Simulation summary

monoclinic TaWS3Se (Pm) by rVV10 -> K0 55 GPa
tetragonal LaCu4GeP2 (P4/nmm) by r²SCAN+rVV10 -> total magnetic moment per atom 0.0 μB per atom